r2SCAN+rVV10 predicts that α-Rb2Te has a mean Rb on-site force constant of 25 N/m and a mean Te on-site force constant of 39 N/m. HSE06 with spin–orbit coupling predicts that p-type carriers in NbSeBr3 (P2/c, No. 13) has a Seebeck coefficient at 300 K and a carrier concentration of 1e+18 cm⁻³ of 586 μV K⁻¹, a Seebeck coefficient at 300 K and a carrier concentration of 1e+19 cm⁻³ of 389 μV K⁻¹, a Seebeck coefficient at 300 K and a carrier concentration of 1e+20 cm⁻³ of 199 μV K⁻¹ and a Seebeck coefficient at 300 K and a carrier concentration of 1e+21 cm⁻³ of 57 μV K⁻¹. r²SCAN predicts that CaSb2O4 (P4_2/mbc, No. 135) has an electron density-of-states effective mass of 0.92 m_e, an effective DOS N_c (T = 300 K) of 2.2e+19 cm^-3, an energy separation to the next conduction band of 0.40 eV, an effective hole mass of 1.8 m_e, a hole density-of-states effective mass of 3.1 m_e and an effective density of states in the valence band at 300 K of 1.4e+20 cm^-3. r²SCAN predicts that YRhCuSi2 (I-4m2) has a magnitude of C_Q(Cu) of 9.57 MHz, a highest NQR transition frequency for Cu of 4.78 MHz, an electric field gradient V_zz at Si of -1.63 ×10²¹ V/m² and an EFG asymmetry parameter η at the Si site of 0.57. r²SCAN predicts that SrAg2Zn3 (P6/mmm, No. 191) has a density of states at the Fermi level of 0.44 per eV per atom. r²SCAN predicts that TiVZn6 (P4/mmm, No. 123) has a formation energy from the elements of -0.2 eV atom⁻¹. r2SCAN+U predicts that Ba3V(BO3)3 (R-3, No. 148) has a total magnetic moment per atom of 0.1 μB/atom. HSE06 predicts that BaCuSi2O6 (I4/mmm) has a theoretical VBM–CBM gap of 4.3 eV. When ZnSiAs2 (chalcopyrite, I-42d) is measured, the smallest direct gap is 2.13 eV (298 K). GGA-PBEsol gives ZnSiAs2 (Pna21) a theoretical direct band gap of 1.044 eV. r2SCAN with HSE06 band edges gives an O substitutional on N (O_N) in GaAl2N3 (Cm, No. 8) (under growth conditions most conducive to the defect, on the 2a site at (0.18, 0, 0.48)) (remark: further charges may be stable) a formation energy (charge +1, Fermi level at VBM) of -1.93 eV and a formation energy (charge -1, Fermi level at VBM) of 6.83 eV. PBE0 gives Be on Ga's site next to N on O's site in beta-Ga2O3 (C2/m) (remark: Be_Ga–N_O(+2) has rearranged away from the named sites; the host may rearrange around Be_Ga–N_O(+2); the host may rearrange around Be_Ga–N_O(+3)) a transition level ε(3+/2+) measured from the VBM of 1.75 eV. r2SCAN+U gives SrNi2(AsO4)2 (R-3, No. 148) an electron eff. mass (ab plane) of 0.40 m_e and an electron effective mass along c of 0.48 m_e.